First-principles data

With r²SCAN, we obtain for IrGa$_{3}$ [Cmcm] a lightness in the CIE L*a*b* color space of 76, a CIELAB a* of 3, a CIE b* of 2 and a C* value in CIELAB color space of 3.

Calculations on Sc$_{6}$AgZn$_{5}$ [Cmmm] with r²SCAN yield a lightness in the CIE L*a*b* color space of 74, a CIELAB a* of 1, a CIE b* of 1 and a C* value in CIELAB color space of 1.

Calculations on In$_{3}$Ga$_{8}$Al$_{3}$ [Immm] with r²SCAN yield a lightness in the CIE L*a*b* color space of 95, a CIELAB a* of 0.00, a CIE b* of 0.00 and a C* value in CIELAB color space of 0.00.

With r²SCAN, we obtain for Y$_{3}$Pt$_{4}$Si$_{2}$ [C2/m] a lightness in the CIE L*a*b* color space of 74, a CIELAB a* of 5, a CIE b* of 6 and a C* value in CIELAB color space of 8.